| Formula | Symmetry | Method | Result |
|---|---|---|---|
| Na3Tl3HgBr8 | R-3m | r2SCAN+rVV10 | DOS-weighted average of E − E_VBM over occupied Br 4p states -1.74 eV |
| CuUI6 | C2 | r2SCAN+U+rVV10 | DOS-weighted average of E − E_VBM over occupied I 5p states -1.87 eV |